Within WC, vacancy-ordered double perovskite Cs2PtCl6 [Fm-3m] (+0.5% uniaxial strain along [111]) is found to have a hole eff. mass (directional harmonic avg.) of 3.351 m0.
Ga3BP4 [P-43m] was studied in PBE+D3(BJ), where its hole eff. mass (directional harmonic avg.) equals 0.313 m0.
zinc-blende BP was studied in LDA+SOC, where its hole eff. mass (directional harmonic avg.) equals 0.282 m0.
Within DFT (LDA), rock-salt SrTe [Fm-3m] (+2.4% biaxial strain in the (110) plane) is found to have a hole eff. mass (directional harmonic avg.) of 0.309 m0, a strain energy of 9.406 meV/atom and a half-trace of the in-plane stress tensor (compression negative) of 1.730 GPa.